Computed values

compound  symmetry  case  functional  number of unpaired spins in charge state +1  number of unpaired spins in charge state 0  number of unpaired spins in charge state -1
ordered Sr₀.₇₅Ca₀.₂₅O  Cmmm  oxygen-site nitrogen (N_O), 4h site at (0.26, 0, 0.5)  r²SCAN with HSE06 band edges  2  1  0.00